DFT-r2SCAN gives Fe7Si (space group Pm-3, No. 200) a computed band gap of 0.0 eV.